Simulation summary

Crystal & Symmetry & Case & Method & Surface electron affinity χ [eV] \\
\hline
MgCdS2 & P-4m2 & (100) surface, 18.3 Å film & r2SCAN+D4 & 3.8 \\